Au6In3Sb2 in P21/c | DFT (r2SCAN) | average DOS within approximately ±0.4 eV of the Fermi level 0.314 states/eV per atom
NiNbMn₂Ta₂ in C2/m, #12 | BEEF-vdW | average DOS within approximately ±0.4 eV of the Fermi level 1.121 states/eV per atom
Zn₁₅Ir in P6̄m2, #187, silver replacing zinc (site 1 of 5), 1 in 45 | hybrid DFT (HSE06) | average DOS within approximately ±0.4 eV of the Fermi level 0.205 states/eV per atom
Al₂ZnB₆ in P6/mmm, #191, P6/mmm order with 50% unlike pairs | hybrid DFT (HSE06) | average DOS within approximately ±0.4 eV of the Fermi level 0.085 states/eV per atom
MgAu6Zn5 in Immm | DFT-PBEsol | average DOS within approximately ±0.4 eV of the Fermi level 0.230 states/eV per atom
Cr₂Ti in Fd3̄m, #227, sodium replacing chromium, 1 in 16 | HISS | average DOS within approximately ±0.4 eV of the Fermi level 0.571 states/eV per atom
Co₂BaB₂ in I4/mmm, #139, neutral carbon at an interstitial site, 25-atom cell | r2SCAN+rVV10 | average DOS within approximately ±0.4 eV of the Fermi level 0.433 states/eV per atom
Cu₆YO₈ in Fm3̄m, #225, nitrogen replacing oxygen, 1 in 32 | DFT (LDA) | average DOS within approximately ±0.4 eV of the Fermi level 0.464 states/eV per atom
Ti2SSeTe2 in P3m1, on the lattice of Hf2SSeTe2 | LDA+SOC | average DOS within approximately ±0.4 eV of the Fermi level 0.706 states/eV per atom
Co₃ZrSc₂ in P4/mmm, #123 | hybrid DFT (HSE06) | average DOS within approximately ±0.4 eV of the Fermi level 0.381 states/eV per atom | spin polarization ratio near the Fermi energy 15.95 % | highest spin moment of any atom 1.559 μ_B
Cu₂LaSrAs₂ in P3̄m1, #164, neutral xenon at an interstitial site, 24-atom cell | optPBE-vdW | average DOS within approximately ±0.4 eV of the Fermi level 0.384 states/eV per atom
SnCu₂Te₃ in Cm, #8, zinc replacing copper, 1 in 10 | DFT-PBEsol | average DOS within approximately ±0.4 eV of the Fermi level 0.331 states/eV per atom
GaLa₃O in C2/m, #12, neutral oxygen vacancy, 30-atom cell | DFT (LDA) | average DOS within approximately ±0.4 eV of the Fermi level 0.995 states/eV per atom
InCuCa in P31m, #157, neutral copper vacancy (next to 3 Ca and 6 In), 27-atom cell | DFT (r2SCAN) | average DOS within approximately ±0.4 eV of the Fermi level 0.526 states/eV per atom
Ca3MgCdAl in I4/mmm | hybrid DFT (HSE06) | average DOS within approximately ±0.4 eV of the Fermi level 0.517 states/eV per atom | modulus of rigidity (Hill average) 20.40 GPa | VRH-averaged elastic modulus E 50.16 GPa | highest phonon frequency at q = 0 for the cell used in the calculation 215.3 cm⁻¹ | energy relative to the composition-weighted average of Ca₃Mg₂Al and Ca₃Cd₂Al in their P4/mmm forms 1.412 meV atom⁻¹ | ν (Hill average) 0.229
ZrCd3 in Pm-3m, neutral Cd-on-Zr antisite, 32-atom cell | hybrid DFT (HSE06) | average DOS within approximately ±0.4 eV of the Fermi level 0.572 states/eV per atom